PET-OMAD-S (machine-learned potential) run on AuV4 (space group I4/m) finished: lowest optical phonon frequency at Γ (imaginary shown as negative) = 138.0 cm-1
HSE06 + spin-orbit coupling run on Au3ScO6 (space group P-1), electrons finished: maximum PF/τ at 300 K = 25 ×10¹⁰ W/(m K² s), maximum PF/τ at 600 K = 46 ×10¹⁰ W/(m K² s), maximum PF/τ at 900 K = 60 ×10¹⁰ W/(m K² s)